Simulation summary

trigonal TiCoNi2Sb4 in P3m1, trigonal by r2SCAN+rVV10 → density 7.87 g/cm³, energy above competing phases 153 meV/atom, cohesive energy 4.11 eV/atom, states at Fermi level 0.63 per eV per atom
a-Ge0.25Si0.08Se0.33S0.34 by r2SCAN+rVV10 (remark: a learned potential made the glass) → density 3.21 g/cm³
RhPt3B2 in Pm by DFT (r2SCAN) → nearest neighbours (Rh–B) 2.10 Å, nearest neighbours (Pt–B) 2.13 Å
orthorhombic SrRu2Al10 in Cmcm, orthorhombic by DFT (r2SCAN) → states at the Fermi level per eV per atom of its element (Sr 4d) 0.32, states at the Fermi level per eV per atom of its element (Ru 4d) 0.47, states at the Fermi level per eV per atom of its element (Al 3p) 0.23
monoclinic C10H4O2S2 in P21/c, monoclinic by r2SCAN+rVV10 → hole mass (at 3° from c) 2.2 m_e, hole mass (along b) 2.7 m_e, hole mass (at 3° from the normal to the bc plane) 45 m_e
CsCl-type cobalt monosilicide by r2SCAN+rVV10 → net magnetic moment 0.47 μB per atom
ZrZnSb2 in Amm2 by DFT (r2SCAN) → electrons per atom (filled shells, Zr 4d) 3.3, band centre from the Fermi level (filled shells, Zr 4d) -2.05 eV, electrons per atom (filled shells, Zn 3d) 9.9, band centre from the Fermi level (filled shells, Zn 3d) -7.36 eV, electrons per atom (filled shells, Sb 5s) 1.7, band centre from the Fermi level (filled shells, Sb 5s) -9.28 eV
Na3OCl(100) [Pm-3m] grown on Ge(100) [Fd-3m] by r2SCAN+rVV10 with HSE06 band edges → valence offset (film less substrate) -2.97 eV, conduction offset (film less substrate) 0.0164 eV
cubic MnRu in Pm-3m, cubic, (110) facet, MnRu-terminated, with MnRu beneath by DFT (r2SCAN) → surface energy 2.46 J/m²
YAg(111) [Pm-3m]/InSe(0001) [P63/mmc] stack, lattice match 2 by r2SCAN+rVV10 with HSE06 band edges (remark: this method failed a lab check: a barrier's change between two metals on one substrate) → electron barrier 0.973 eV, hole barrier 0.149 eV
alpha-quartz silica in P3221, trigonal, N-for-O substitution by PBE0 → transition level above valence band (+1/0) 1.71 eV, transition level above valence band (0/-1) 4.14 eV
CuGa5S8 in C2 by DFT (r2SCAN) (remark: signs depend on the cell's orientation) → second-harmonic coefficient (d16) 16.2 pm/V, second-harmonic coefficient (d23) -15.5 pm/V, second-harmonic coefficient (d22) 5.25 pm/V, second-harmonic coefficient (d14) 5.12 pm/V
Ge2S3 in Pnma, interstitial H, in the growth that favours it most by r2SCAN+rVV10 with HSE06 band edges (remark: further charges may be stable) → formation energy with Fermi level at valence band top (charge +1) 0.44 eV, formation energy with Fermi level at valence band top (charge -1) 2.54 eV
Ta5Ru6Al in Immm by DFT (r2SCAN) → absorption of a small sphere in water (400 to 700 nm) 8.1 μm²/μm³, absorption of a small sphere in water (700 to 1350 nm) 4.0 μm²/μm³
hexagonal rubidium arsenide in P63/mmc, hexagonal by r2SCAN and r2SCAN+rVV10 → static dielectric constant 13.6
cubic MgZrRh2 in Fm-3m, cubic by DFT (r2SCAN) → mean Bader charge (Mg) 1.58 e, mean Bader charge (Zr) 1.66 e, mean Bader charge (Rh) -1.62 e